DFT results

Formula & Space group & Theory & Result \\
\hline
Pa$_{2}$FeS$_{6}$ & #14 & r2SCAN meta-GGA & average spin moment per Fe atom including induced moments 4 μ_B \\
CoWP$_{2}$O$_{8}$ & #11 & r2SCAN+U & average spin moment per Co atom including induced moments 3 μ_B; average spin moment per W atom including induced moments 2 μ_B \\
IrNiCrW & #47 & r2SCAN meta-GGA & average spin moment per Cr atom including induced moments 1.01 μ_B \\
Lu$_{2}$CoS$_{2}$O$_{14}$Te$_{2}$ & #2 & r2SCAN+U & average spin moment per Co atom including induced moments 3 μ_B \\